Simulation summary

formula; symmetry; case; experimental value; method; result
Mo₂C; Pnnm, no. 58; -; Mo2C (orthorhombic, Pbcn): standard entropy = 65.8 J/(mol K) (298 K); r2SCAN; "vibrational entropy (50 K) 3.0 J/(mol K); vibrational entropy (100 K) 16.5 J/(mol K); vibrational entropy (200 K) 43.8 J/(mol K); vibrational entropy (298 K) 65.4 J/(mol K); vibrational entropy (600 K) 111.0 J/(mol K); vibrational entropy (1000 K) 147.6 J/(mol K)"
TiTa₆W; Pm-3, no. 200; -; -; PBEsol+DMFT; electronic heat capacity coefficient γ 11.248 mJ/(mol K²)
MnZnGe; I4/mmm, no. 139; -; -; r2SCAN; "energy above hull 30 meV/atom; cohesive energy 2.94 eV/atom; states at Fermi level 0.23 per eV per atom; unenhanced Sommerfeld coefficient 1.62 mJ/(mol K²); density 6.92 g/cm³"
MgAg₂Ga₃; Cmmm, no. 65; -; -; r2SCAN; "energy above hull 109 meV/atom; cohesive energy 2.64 eV/atom; states at Fermi level 0.34 per eV per atom; unenhanced Sommerfeld coefficient 4.80 mJ/(mol K²); density 7.02 g/cm³"
HfNiBi; F-43m, no. 216; +1.5% equibiaxial strain in (110); -; PBEsol+DMFT; electronic heat capacity coefficient γ 4.059 mJ/(mol K²)
Y₂FeNi₃P₄; P-4m2, no. 115; -; -; r2SCAN; "energy above hull 61 meV/atom; cohesive energy 5.04 eV/atom; states at Fermi level 0.48 per eV per atom; unenhanced Sommerfeld coefficient 11.2 mJ/(mol K²); density 6.20 g/cm³"
Co₂PtTe₆; P-31m, no. 162; -; -; PBEsol+DMFT; electronic heat capacity coefficient γ 12.528 mJ/(mol K²)
Co2RhS4; C2/m; -; -; r2SCAN; "energy above hull 92 meV/atom; cohesive energy 4.30 eV/atom; states at Fermi level 0.33 per eV per atom; unenhanced Sommerfeld coefficient 5.53 mJ/(mol K²); density 5.63 g/cm³"
Al₂Te₂S; Cc, no. 9; -; -; PET-MAD, harmonic, on a structure that the potential relaxed and DFT didn't; "ratio of the lowest phonon gap's upper edge to its lower (1 if there is no gap) by a learned potential 1.16; zero-point energy by a learned potential 38.6 meV per atom; vibrational entropy at 298 K by a learned potential 166.0 J/(mol K)"
Sc₄RhPd₂Ag; R-3m, no. 166; -; -; r2SCAN; "energy above hull 8 meV/atom; cohesive energy 4.86 eV/atom; states at Fermi level 0.54 per eV per atom; unenhanced Sommerfeld coefficient 10.16 mJ/(mol K²); density 6.94 g/cm³"
V₆IrAu; Pm-3, no. 200; -; -; PBEsol+DMFT; electronic heat capacity coefficient γ 27.448 mJ/(mol K²)
HfTaCo₂Ir₂Zn₂; P-4m2, no. 115; -; -; r2SCAN; "energy above hull 20 meV/atom; cohesive energy 5.62 eV/atom; states at Fermi level 0.27 per eV per atom; unenhanced Sommerfeld coefficient 5.04 mJ/(mol K²); density 14.32 g/cm³; formation energy with spin-orbit coupling -0.503 eV/atom"
CeCoOs; Imma, no. 74; -; -; r2SCAN; "energy above hull 18 meV/atom; cohesive energy 5.77 eV/atom; states at Fermi level 1.07 per eV per atom; unenhanced Sommerfeld coefficient 7.53 mJ/(mol K²); density 12.75 g/cm³; formation energy with spin-orbit coupling -0.177 eV/atom"
Mo; R-3m, no. 166; -; Mo (Im-3m): Sommerfeld coefficient = 1.83 mJ/(mol K²) (natural isotopic composition); PBEsol+DMFT; electronic heat capacity coefficient γ 3.305 mJ/(mol K²)
VWS₂Te₂; P3m1, no. 156; -; -; PBEsol+DMFT; electronic heat capacity coefficient γ 25.440 mJ/(mol K²)
Ti₃Pd₅; P4/mmm, no. 123; -; -; r2SCAN; "energy above hull 0.0 meV/atom; cohesive energy 4.95 eV/atom; states at Fermi level 0.57 per eV per atom; unenhanced Sommerfeld coefficient 10.72 mJ/(mol K²); density 9.13 g/cm³"
WMo₂; Fmmm, no. 69; fixed NbMo₂ cell; -; PBEsol+DMFT; electronic heat capacity coefficient γ 4.266 mJ/(mol K²)
Sc₄AgZn₃; R-3m, no. 166; -; -; r2SCAN; "energy above hull 5 meV/atom; cohesive energy 3.29 eV/atom; states at Fermi level 0.71 per eV per atom; unenhanced Sommerfeld coefficient 13.44 mJ/(mol K²); density 5.33 g/cm³"
Y₄Rh; I4₁/amd, no. 141; -; -; r2SCAN; "energy above hull 39 meV/atom; cohesive energy 4.76 eV/atom; states at Fermi level 0.92 per eV per atom; unenhanced Sommerfeld coefficient 10.85 mJ/(mol K²); density 5.08 g/cm³"
Ni₂PtSn; Fm-3m, no. 225; -; -; r2SCAN; "energy above hull 117 meV/atom; cohesive energy 4.75 eV/atom; states at Fermi level 0.55 per eV per atom; unenhanced Sommerfeld coefficient 5.20 mJ/(mol K²); density 12.92 g/cm³; formation energy with spin-orbit coupling -0.173 eV/atom"
Mg2Rh4In2B; I4/mmm; -; -; r2SCAN; "energy above hull 44 meV/atom; cohesive energy 4.55 eV/atom; states at Fermi level 0.26 per eV per atom; unenhanced Sommerfeld coefficient 5.40 mJ/(mol K²); density 8.56 g/cm³"
TiSn3O8; Immm; element: Ti; -; PBEsol, harmonic; "ratio of the lowest phonon gap's upper edge to its lower (1 if there is no gap) by PBEsol 1; zero-point energy by PBEsol 68.5 meV per atom; vibrational entropy at 298 K by PBEsol 218 J/(mol K); mean frequency of Ti's vibrations by PBEsol 280 cm⁻¹; mean force constant of Ti by PBEsol 265 N/m; root-mean-square displacement of Ti along one axis at 0 K by PBEsol 0.04 Å"
Ba2ZnGa7; P-4m2; -; -; r2SCAN; "energy above hull 1 meV/atom; cohesive energy 3.03 eV/atom; states at Fermi level 0.31 per eV per atom; unenhanced Sommerfeld coefficient 7.3 mJ/(mol K²); density 6.21 g/cm³"
CuV₂Se₂S₂; F-43m, no. 216; -; -; r2SCAN; "energy above hull 19 meV/atom; cohesive energy 4.37 eV/atom; states at Fermi level 0.21 per eV per atom; unenhanced Sommerfeld coefficient 3.50 mJ/(mol K²); density 5.01 g/cm³"